rhombohedral C2InKO6 [R-3] (+1.6% biaxial strain in the (0001) plane, other dimensions held) was studied in LDA, where its energy relative to the unstrained cell equals 3.101 meV/atom and its mean in-plane stress, positive in tension equals 2.876 GPa.
monoclinic Al3Ga6Mg [P21/m] was studied in r2SCAN, where its elastic constant (C11) equals 75.8 GPa, its elastic constant (C12) equals 58.0 GPa, its elastic constant (C13) equals 50.5 GPa, its elastic constant (C22) equals 86.1 GPa, its elastic constant (C23) equals 55.8 GPa and its elastic constant (C33) equals 78.3 GPa.
In experiments on SiC (4H, P63mc), the static permittivity is 10.2. Within r2SCAN, 27R-SiC [R3m] is found to have a static dielectric constant of 9.9.
monoclinic Au2GeMg [P21/m] was studied in r2SCAN, where its formation energy equals -0.23 eV per atom.
Sr2Ni2Cu [Immm] was studied in r2SCAN, where its permittivity at 633 nm (ε1) equals -2.1 and its permittivity at 633 nm (ε2) equals 13.
EuVO4 [I41/a] (at 600 K) was studied in r2SCAN, where its frequency below which heat is carried in 100 nm grains (50%) equals 77 cm-1 and its frequency below which heat is carried in 100 nm grains (90%) equals 311 cm-1.
monoclinic CdO6PtSr3 [C2/c] (on the lattice of Sr3CuPtO6) was studied in HSE06, where its calculated band gap equals 4.00 eV.
Within PBEsol, orthorhombic Ge5Sn [Imm2] (+4.5% biaxial strain in the (010) plane) is found to have a lowest optical phonon at the zone centre (negative if imaginary) of 61.38 cm⁻¹.
GaAl [I41/amd] was studied in r2SCAN, where its mean Bader charge (Ga) equals -0.56 e and its mean Bader charge (Al) equals 0.56 e.
BiTiS3 [Pnma] was studied in r²SCAN+rVV10, where its band centre from the Fermi level (filled shells, S 3p) equals -3.79 eV.
Cr3Si-type trimolybdenum silicide was studied in rMS-RPBEl (remark: doubtful), where its density of states within about 0.2 eV of the Fermi level equals 0.485 states/eV per atom.
The (001) surface of tetragonal BaO5PtSm2 [P4/mbm] (outermost layer a half layer of O, subsurface BaPt, from the bulk band edges) was studied in HSE06 (remark: 4f levels left out), where its surface ionization energy equals 5.37 eV.
orthorhombic BaLa2Te4 [Cmcm] was studied in r²SCAN+rVV10, where its energy above hull equals 46 meV/atom, its cohesive energy equals 4.87 eV/atom, its density equals 5.58 g/cm³ and its formation energy with spin-orbit coupling equals -1.906 eV/atom.
a rhombohedral KTbS2(0001)/orthorhombic SrV2O6(100) junction was studied in r²SCAN+rVV10 with HSE06 band edges (remark: 4f levels left out), where its valence offset (film less substrate) equals 3.32 eV and its conduction offset (film less substrate) equals 2.26 eV.
rhombohedral NaO6RhSr3 [R-3c] was studied in r2SCAN, where its elastic constant (C11) equals 176 GPa, its elastic constant (C12) equals 80.9 GPa, its elastic constant (C13) equals 58.0 GPa, its elastic constant (C33) equals 184 GPa, its elastic constant (C44) equals 51.7 GPa and its elastic constant (C14) equals -3.4 GPa.
Co2MnGa [P4/mmm] was studied in r2SCAN, where its log moment slope with log volume equals 1.17 and its hydrostatic bulk modulus equals 181 GPa.